With r²SCAN, we obtain for Pd8O4BrCl7 in P1 a computed E_g (direct) of 1.09 eV.
With r²SCAN+U+rVV10, we obtain for rhombohedral K2CoBr6 in R-3m a net magnetic moment μ of 0.1 μB/atom.
With r²SCAN, we obtain for monoclinic strontium gallium tantalate in C2/m an electron DOS effective mass of 2.4 m₀, a N_c at room temperature of 9.2e+19 cm^-3, a ΔE to next CB of 0.00 eV, a hole mass of 1.9 m₀, a density of states effective mass of holes of 5.1 m₀ and a N_V (300 K) of 2.9e+20 cm^-3.
Calculations on tetragonal Cr3SnN in P-4m2 with r²SCAN yield a n(N 2p) per atom summed over filled states of 4.3 and an occupied N 2p band center relative to the Fermi level of -5.35 eV.
With r²SCAN, we obtain for tetragonal MgRu5Si4 in P4/mmm a spectral reflectance R(λ) at 450 nm of 40 %, a spectral reflectance R(λ) at 550 nm of 37 %, a spectral reflectance R(λ) at 633 nm of 37 % and a spectral reflectance R(λ) at 650 nm of 39 %.
Calculations on orthorhombic MgFeInO4 in Imma (T = 300 K) with r²SCAN+U yield a cubic-to-harmonic force ratio in percent at classical thermal displacements of 17, a percentage contribution of four-phonon processes to the scattering of heat-carrying phonons of 3 and a 100 × κ_C/(κ_P + κ_C) of 2.
With r²SCAN, we obtain for monoclinic La8CoNi2 in C2/m a Co atomic magnetic moment μ(Co) of 0.04 Bohr magnetons.
With r²SCAN, we obtain for TaNb2Si2 in P4/mbm a n(Ta 5d) per atom summed over filled states of 4.0, an occupied Ta 5d band center relative to the Fermi level of -2.68 eV, a n(Nb 4d) per atom summed over filled states of 4.5, an occupied Nb 4d band center relative to the Fermi level of -3.07 eV, a n(Si 3p) per atom summed over filled states of 2.8 and an occupied Si 3p band center relative to the Fermi level of -4.39 eV.